[r²SCAN] Ni5Ir4 intermetallic in I4/mmm, no. 139: shear modulus μ = 134 GPa, Young's modulus (Y) = 347 GPa, negative ratio of transverse to axial strain = 0.29, ρ = 15.9 g/cm^3, bulk modulus −V(∂P/∂V) = 274 GPa, A_U = 0.42
[r²SCAN] Y3HfP4 in Cmmm: average Y Bader charge = 1.81 e, average Hf Bader charge = 1.93 e, average P Bader charge = -1.84 e